DFT results

## H-type La2Si2O7 (space group P-1), missing oxygen atom, atomic position 2i: 0.06, 0.98, 0.15
r2SCAN with HSE06 band edges results
remark: further charges may be stable
(-1/-2) level relative to the valence band maximum: 6.38 eV
(-1/-2) level's depth below the conduction band minimum: 0.46 eV